When orthorhombic CuSn$_{3}$Zn$_{2}$O$_{6}$ in Cmm2, orthorhombic is calculated with r2SCAN+D3(BJ) (remark: doubtful; another spin order may be lower), the total magnetic moment is 1.00 μB per formula unit.